Calculated properties

Calculations on the Ag_Ca defect in calcium silver oxide CaAg₂O₄ (I4₁/a) (in equilibrium with the phases into which the crystal would decompose) with r²SCAN with HSE06 band edges yield a formation energy with Fermi level at valence band top (charge 0) of 1.54 eV and a formation energy with Fermi level at valence band top (charge -1) of 3.53 eV.
Calculations on O vacancy in Ca4Al2Si2O11 (C2) (site 4c at 0.22 0.23 0.99, in the growth that favours it most) with r²SCAN with HSE06 band edges (remark: further charges may be stable) yield a formation energy with Fermi level at valence band top (charge +2) of -5.63 eV, a formation energy with Fermi level at valence band top (charge +1) of -1.97 eV and a formation energy with Fermi level at valence band top (charge 0) of 2.29 eV.
With r²SCAN with HSE06 band edges, we obtain for the Va_Se defect in ullmannite-type BiIrSe (in the growth that favours it most) (remark: further charges may be stable) a formation energy with Fermi level at valence band top (charge 0) of 2.63 eV.
With r²SCAN with HSE06 band edges, we obtain for the Va_Cd defect in Cu₂CdGeTeS₃ (Cm) (in the growth that favours it most) a formation energy with Fermi level at valence band top (charge 0) of 1.34 eV and a formation energy with Fermi level at valence band top (charge -2) of 2.03 eV.
With r²SCAN+rVV10 with HSE06 band edges, we obtain for the Va_Te defect in AgGaTeS (I2₁2₁2₁) (in the growth that favours it most) (remark: further charges may be stable) a formation energy with Fermi level at valence band top (charge +2) of 1.26 eV, a formation energy with Fermi level at valence band top (charge +1) of 2.21 eV, a formation energy with Fermi level at valence band top (charge 0) of 1.88 eV, a formation energy with Fermi level at valence band top (charge -1) of 2.99 eV and a formation energy with Fermi level at valence band top (charge -2) of 3.96 eV.
With r²SCAN+rVV10 with HSE06 band edges, we obtain for the Te_Cd defect in magnesium cadmium telluride MgCd₄Te₅ (R3m) (site 3a at 0 0 0.4, in the growth that favours it most) (remark: further charges may be stable) a formation energy with Fermi level at valence band top (charge +2) of 1.02 eV, a formation energy with Fermi level at valence band top (charge +1) of 1.15 eV, a formation energy with Fermi level at valence band top (charge 0) of 1.59 eV, a formation energy with Fermi level at valence band top (charge -1) of 2.89 eV and a formation energy with Fermi level at valence band top (charge -2) of 4.07 eV.
With r²SCAN with HSE06 band edges, we obtain for the Oᵢ defect in Aurivillius-phase Bi₂W₂O₉ (Pbcn) (in the growth that favours it most) (remark: further charges may be stable) a formation energy with Fermi level at valence band top (charge -2) of 6.93 eV.
Calculations on the Zr_Sc defect in double perovskite Sr₂ScTaO₆ (P2₁/c) (in the growth that favours it most) with r²SCAN with HSE06 band edges (remark: further charges may be stable) yield a formation energy with Fermi level at valence band top (charge +1) of -4.38 eV.
With r²SCAN+rVV10 with HSE06 band edges, we obtain for the Va_P defect in Mg₂Sn₂As₃P (C2) (in the growth that favours it most) a formation energy with Fermi level at valence band top (charge +3) of 1.75 eV, a formation energy with Fermi level at valence band top (charge +2) of 1.75 eV, a formation energy with Fermi level at valence band top (charge +1) of 1.23 eV, a formation energy with Fermi level at valence band top (charge 0) of 1.86 eV and a formation energy with Fermi level at valence band top (charge -1) of 2.71 eV.
Calculations on the Srᵢ defect in SrGeO₃ (P-1) (in the growth that favours it most) with r²SCAN with HSE06 band edges (remark: further charges may be stable) yield a formation energy with Fermi level at valence band top (charge +2) of -3.23 eV.
Calculations on P vacancy in Ca2P2S6 (P21/c) (in the growth that favours it most) with r²SCAN with HSE06 band edges yield a formation energy with Fermi level at valence band top (charge +3) of -0.23 eV, a formation energy with Fermi level at valence band top (charge +1) of -0.42 eV, a formation energy with Fermi level at valence band top (charge 0) of 2.00 eV, a formation energy with Fermi level at valence band top (charge -1) of 4.18 eV and a formation energy with Fermi level at valence band top (charge -2) of 7.13 eV.
With r²SCAN with HSE06 band edges, we obtain for the Ho_Mg defect in Mg₂(SeO₃)F₂ (Pnma) (in the growth that favours it most) a formation energy with Fermi level at valence band top (charge +1) of -1.82 eV, a formation energy with Fermi level at valence band top (charge 0) of 2.71 eV and a formation energy with Fermi level at valence band top (charge -1) of 7.05 eV.
Calculations on the Si_Al defect in 3R-AgAlO₂ (in equilibrium with the phases into which the crystal would decompose) with r²SCAN with HSE06 band edges (remark: further charges may be stable) yield a formation energy with Fermi level at valence band top (charge 0) of 2.57 eV.
Calculations on the Co_Sc defect in scandium selenide Sc₂Se₃ (Fddd) (site 16g at 0.12 0.12 0.04, in the growth that favours it most) with r²SCAN with HSE06 band edges yield a formation energy with Fermi level at valence band top (charge 0) of 1.01 eV, a formation energy with Fermi level at valence band top (charge -1) of 1.62 eV and a formation energy with Fermi level at valence band top (charge -2) of 2.78 eV.
With r²SCAN with HSE06 band edges, we obtain for the Geᵢ defect in wollastonite-type CaGeO₃ (in the growth that favours it most) (remark: further charges may be stable) a formation energy with Fermi level at valence band top (charge +4) of -7.45 eV, a formation energy with Fermi level at valence band top (charge +3) of -5.80 eV, a formation energy with Fermi level at valence band top (charge +2) of -4.57 eV and a formation energy with Fermi level at valence band top (charge 0) of 3.11 eV.
Calculations on the N_O defect in aluminum tungsten oxide AlWO₄ (C2/m) (site 4i at 0.39 0 0.22, in the growth that favours it most) with r²SCAN with HSE06 band edges yield a formation energy with Fermi level at valence band top (charge +1) of -0.09 eV, a formation energy with Fermi level at valence band top (charge 0) of 1.25 eV and a formation energy with Fermi level at valence band top (charge -1) of 2.76 eV.
Calculations on the K_Ba defect in Ba₃As₂P₄O₁₆ (C2/c) (site 8f at 0.21 0.07 0.77, in the growth that favours it most) with r²SCAN with HSE06 band edges (remark: further charges may be stable) yield a formation energy with Fermi level at valence band top (charge 0) of 1.09 eV and a formation energy with Fermi level at valence band top (charge -1) of 2.67 eV.
With r²SCAN with HSE06 band edges, we obtain for the Alᵢ defect in chalcopyrite CuAlSe₂ (in the growth that favours it most) a formation energy with Fermi level at valence band top (charge +2) of 2.09 eV, a formation energy with Fermi level at valence band top (charge +1) of 2.76 eV, a formation energy with Fermi level at valence band top (charge 0) of 5.00 eV, a formation energy with Fermi level at valence band top (charge -1) of 6.57 eV and a formation energy with Fermi level at valence band top (charge -2) of 9.15 eV.
With r²SCAN with HSE06 band edges, we obtain for the Ruᵢ defect in zinc-blende GaAs (in the growth that favours it most) a formation energy with Fermi level at valence band top (charge +2) of 2.60 eV, a formation energy with Fermi level at valence band top (charge +1) of 2.84 eV, a formation energy with Fermi level at valence band top (charge -1) of 5.13 eV and a formation energy with Fermi level at valence band top (charge -2) of 6.85 eV.
Calculations on the Hᵢ defect in Dy₃CuGeSe₇ (P6₃) (in the growth that favours it most) with r²SCAN with HSE06 band edges yield a formation energy with Fermi level at valence band top (charge +1) of 0.94 eV, a formation energy with Fermi level at valence band top (charge 0) of 2.52 eV and a formation energy with Fermi level at valence band top (charge -1) of 3.06 eV.
Calculations on the Oᵢ defect in NbOF₃ (Cmcm) (in the growth that favours it most) with r²SCAN+rVV10 with HSE06 band edges yield a formation energy with Fermi level at valence band top (charge +2) of 0.10 eV, a formation energy with Fermi level at valence band top (charge +1) of 0.89 eV, a formation energy with Fermi level at valence band top (charge 0) of 2.78 eV, a formation energy with Fermi level at valence band top (charge -1) of 5.89 eV and a formation energy with Fermi level at valence band top (charge -2) of 8.68 eV.
With r²SCAN with HSE06 band edges, we obtain for the K_Ba defect in barium scandium aluminum oxide Ba₆Sc₂Al₄O₁₅ (P2/c) (site 4g at 0.03 0.25 0.59, in the growth that favours it most) (remark: further charges may be stable) a formation energy with Fermi level at valence band top (charge -1) of 2.50 eV.
With r²SCAN+rVV10 with HSE06 band edges, we obtain for the Ga_Ge defect in MgGeTe₂ (R-3m) (in the growth that favours it most) (remark: further charges may be stable) a formation energy with Fermi level at valence band top (charge +1) of 0.16 eV, a formation energy with Fermi level at valence band top (charge 0) of 0.48 eV and a formation energy with Fermi level at valence band top (charge -1) of 0.76 eV.
Calculations on the F_S defect in niobium sulfide Nb₂S₉ (P-1) (site 2i at 0.4 0.09 0.21, in the growth that favours it most) with r²SCAN+rVV10 with HSE06 band edges yield a formation energy with Fermi level at valence band top (charge +1) of 0.68 eV, a formation energy with Fermi level at valence band top (charge 0) of 0.75 eV and a formation energy with Fermi level at valence band top (charge -1) of 1.45 eV.
With r²SCAN with HSE06 band edges, we obtain for the P_N defect in strontium chromium nitride Sr₂CrN₃ (P-1) (site 2i at 0.13 0.35 0.74, in the growth that favours it most) a formation energy with Fermi level at valence band top (charge 0) of 1.47 eV and a formation energy with Fermi level at valence band top (charge -1) of 2.96 eV.
Calculations on the F_S defect in perovskite BaZrS₃ (site 4c at 0.5 0.25 0.56, in the growth that favours it most) with r²SCAN+rVV10 with HSE06 band edges yield a formation energy with Fermi level at valence band top (charge +1) of -1.38 eV and a formation energy with Fermi level at valence band top (charge 0) of 0.43 eV.
Calculations on the Arᵢ defect in anatase TiO₂ (I4₁/amd) (in the growth that favours it most) with r²SCAN with HSE06 band edges yield a formation energy with Fermi level at valence band top (charge +1) of 4.50 eV and a formation energy with Fermi level at valence band top (charge 0) of 5.85 eV.
With r²SCAN with HSE06 band edges, we obtain for the Va_Rb defect in RbTiO(PO₄) (Pna2₁) (site 4a at 0.11 0.19 0, in the growth that favours it most) (remark: further charges may be stable) a formation energy with Fermi level at valence band top (charge +1) of 0.55 eV and a formation energy with Fermi level at valence band top (charge -1) of 2.84 eV.
Calculations on the Er_Sr defect in SrGa₂As₂O₇ (R32) (in the growth that favours it most) with r²SCAN with HSE06 band edges (remark: The perfect crystal gains by a distortion that a defect or a carrier set off in another calculation, so it is probably unstable at 0 K, and these numbers are for the undistorted form) yield a formation energy with Fermi level at valence band top (charge +1) of -0.29 eV, a formation energy with Fermi level at valence band top (charge 0) of 2.78 eV and a formation energy with Fermi level at valence band top (charge -1) of 7.36 eV.
With r²SCAN with HSE06 band edges, we obtain for the Va_O defect in cubic inverse perovskite Ca₃GeO (in the growth that favours it most) (remark: further charges may be stable) a formation energy with Fermi level at valence band top (charge +1) of 0.98 eV and a formation energy with Fermi level at valence band top (charge 0) of 0.89 eV.
Calculations on the Ho_Al defect in Al₄C₂SeS (I-4) (in the growth that favours it most) with r²SCAN with HSE06 band edges yield a formation energy with Fermi level at valence band top (charge +2) of 1.99 eV, a formation energy with Fermi level at valence band top (charge +1) of 2.17 eV and a formation energy with Fermi level at valence band top (charge 0) of 3.01 eV.
With r²SCAN with HSE06 band edges, we obtain for O vacancy in Y4Al4O11 (P1) (site 1a at 0.22 0.84 0.71, in the growth that favours it most) (remark: The perfect crystal gains by a distortion that a defect or a carrier set off in another calculation, so it is probably unstable at 0 K, and these numbers are for the undistorted form) a formation energy with Fermi level at valence band top (charge +2) of 1.09 eV, a formation energy with Fermi level at valence band top (charge +1) of 0.55 eV, a formation energy with Fermi level at valence band top (charge 0) of 1.04 eV, a formation energy with Fermi level at valence band top (charge -1) of 3.12 eV and a formation energy with Fermi level at valence band top (charge -2) of 5.59 eV.